{"formula": "Rb₃NaRu₂O₈", "sg": "P3̄m1", "case": "neutral V_Rb (6-fold site), 42-atom supercell, referenced to the pure elements", "xc": "DFT-PBEsol", "defect formation energy [eV]": 3.0}
{"formula": "Zr₂Pd₂AlBi", "sg": "I4̄2d", "xc": "DFT-r2SCAN", "ε(0)": 25}
{"formula": "SrPt₂InGe", "sg": "P4/nmm", "xc": "DFT-r2SCAN", "perceptual lightness L*": 80, "CIE 1976 a* coordinate": 2, "CIELAB b*": 7, "CIELAB chroma": 8}
{"formula": "Ra₂BiI", "sg": "R3̄m", "xc": "r²SCAN+rVV10 shifted to the HSE06 gap", "calculated blueshift of the absorption onset from the bandgap [eV]": 0.02, "threshold energy for direct absorption of 10 per micrometer [eV]": 1.87, "direct absorption coefficient at 589 nm [per μm]": 14, "ideal PCE at 0.5 μm absorber thickness (direct transitions only) [%]": 32.0}
{"formula": "CaMg₂Sb₂", "sg": "P3̄m1", "case": "(101̄2) surface plane, Sb termination above Mg, from the bulk band edges", "xc": "r²SCAN+rVV10", "surface ionization energy [eV]": 4.5}
{"formula": "Fr2TlScF6", "sg": "Fm-3m", "xc": "r²SCAN shifted to the HSE06 gap with spin–orbit coupling", "threshold energy for direct absorption of 10 per micrometer [eV]": 6.02, "direct absorption coefficient at 589 nm [per μm]": 0.00, "ideal PCE at 0.5 μm absorber thickness (direct transitions only) [%]": 0.0}
{"formula": "ordered WSe₀.₅S₁.₅", "sg": "P6̄m2", "case": "600 K", "xc": "r²SCAN+rVV10", "κ-weighted median phonon group velocity for transport along the least conductive direction [km s⁻¹]": 1.3, "median lifetime of phonons carrying heat along the worst-conducting direction [ps]": 56}
{"formula": "Ge/MgS₀.₉₃₇₅Se₀.₀₆₂₅ heterojunction, pseudomorphic on GaAs(110)", "xc": "HSE06 with spin–orbit coupling", "remark": "this method failed a lab check: barrier for electrons", "conduction band discontinuity ΔEc (positive if higher in MgS₀.₉₃₇₅Se₀.₀₆₂₅) [eV]": 0.481}
{"formula": "Fe5Ir", "sg": "Cmmm", "xc": "PBEsol+SOC", "total magnetic moment per atom [μB per atom]": 2.1}
{"formula": "NiAl₀.₂₃₃Sc₀.₇₆₇", "sg": "Pm3̄m", "case": "random solid solution", "xc": "DFT-r2SCAN", "mixing energy [meV atom⁻¹]": 20.3, "interaction parameter of mixing Ω_mix [eV per shared site]": 0.227, "calculated density [g/cm^3]": 5.63, "excess volume over the linear Vegard interpolation between end members [%]": 0.4}
{"formula": "pyroxene SrMnGe₂O₆", "xc": "r²SCAN+U", "remark": "without LO-TO splitting", "highest-frequency Γ mode without LO–TO splitting [cm^-1]": 825}
{"formula": "SrAuGa₂Sn", "sg": "Imm2", "xc": "DFT-r2SCAN", "perceptual lightness L*": 79, "CIE 1976 a* coordinate": 4, "CIELAB b*": 0.00, "CIELAB chroma": 4}
{"formula": "BiZrO₄", "sg": "P1̄", "xc": "DFT-r2SCAN", "convex hull distance ΔE_hull [meV atom⁻¹]": 44, "cohesive energy Ec [eV atom⁻¹]": 5.60, "calculated density [g/cm^3]": 7.60, "DFT+SOC formation energy [eV atom⁻¹]": -2.294}
{"formula": "Mn₂Sb₃Te", "sg": "Pm", "xc": "DFT-r2SCAN", "ρλ product along the least favorable axis [×10⁻¹⁶ Ω m²]": 55.0}
{"formula": "Mg₂GaSbN₄", "sg": "Pmn2₁", "xc": "r²SCAN shifted to the HSE06 gap", "calculated blueshift of the absorption onset from the bandgap [eV]": 0.04, "threshold energy for direct absorption of 10 per micrometer [eV]": 3.64, "direct absorption coefficient at 589 nm [per μm]": 0.00, "ideal PCE at 0.5 μm absorber thickness (direct transitions only) [%]": 8.9}
{"formula": "Sr₂AgGa₃", "sg": "Fmmm", "xc": "DFT-r2SCAN", "ε2^inter(0.5 eV)": 34, "ε2^inter(0.75 eV)": 44, "ε2^inter(1 eV)": 42, "ε2^inter(1.25 eV)": 30, "ε2^inter(1.5 eV)": 24, "ε2^inter(2 eV)": 8.0}